At the PBEsol level, Cd4GeSiO8 [P2/m, #10] shows a conventional cell volume of 157.0 Å³ and a number of formula units Z of 1.

According to r²SCAN+rVV10, NaAlS2 [R-3m] has a unit cell volume (hexagonal axes, Z = 3) of 211.1 Å³ and a volume per atom of 17.59 Å³.

According to r2SCAN, Na2W4O13 (sodium tetratungstate) [P-1, #2] has a conventional cell volume (38 atoms) of 505.4 Å³.

At the HSE06+D3 level, zinc-blende indium monoarsenide shows a conventional cell volume (8 atoms) of 218.6 Å³ and a volume per atom of 27.33 Å³.

According to PBE, MgNiAl2 [Cmcm] has a conventional cell volume of 254.6 Å³ and a number of formula units Z of 4.

According to r²SCAN+rVV10, Na3Bi2SbSe6 [C2/m] has a cell volume of 624.2 Å³ and a number of formula units Z of 2.

At the r2SCAN level, AcPtAl [Pnma, #62] shows a unit-cell volume of 290.8 Å³ and a number of formula units Z of 4.

According to r2SCAN, Sc6CoIr5 [Cmmm, #65] has a volume of the conventional unit cell (Z = 2) of 394.3 Å³ and a volume per atom of 16.43 Å³.

At the PBE level, CsKPd [Pnma, #62] shows a volume of the unit cell of 496.8 Å³, a number of atoms in the cell of 12 and a volume per atom of 41.40 Å³.

At the LDA level, dhcp aluminium shows a volume of the unit cell of 62.73 Å³ and a number of atoms in the cell of 4.

According to r²SCAN+U, Ba3V4O13 [C2/c, #15] has a unit-cell volume (Z = 4) of 1352 Å³.

According to PET-OMat-S (machine-learned potential), Cs2BeSi [Cmcm, #63] has a volume of the unit cell (16 atoms) of 583.0 Å³.

According to MACE-MPA-0 (machine-learned potential), K2MnGeF6 [R-3, #148] has a cell volume V (hexagonal axes) of 498.6 Å³, a number of atoms in the cell of 30 and a volume per atom of 16.62 Å³.

At the r2SCAN level, LiBa3Ir2O9 [P63/mmc] shows a cell volume of 414.9 Å³ and a number of atoms in the cell of 30.

According to PBE, BaC8 [Fddd, #70] has a volume of the unit cell of 896.5 Å³ and a number of formula units Z of 8.

At the r2SCAN level, Ir2S3 (diiridium trisulfide) [Pbcn, #60] shows a conventional cell volume of 316.0 Å³ and a number of formula units Z of 4.